{"compound": "TaIrCu", "space_group": "Cmcm", "method": "PET-OMAD-S (machine-learned potential)", "volume of the unit cell (12 atoms) [Å³]": 178.4}
{"compound": "Li3SbTe4", "space_group": "Cmmm", "method": "r2SCAN", "unit cell volume (16 atoms) [Å³]": 411.8, "volume per atom [Å³]": 25.74}
{"compound": "half-Heusler LiInGe", "method": "PBEsol", "unit cell volume (12 atoms) [Å³]": 248.8, "volume per atom [Å³]": 20.73}
{"compound": "YCr3Fe9", "space_group": "Imm2", "method": "PBE", "volume of the conventional unit cell [Å³]": 326.0, "number of formula units Z": 2, "volume per atom [Å³]": 12.54}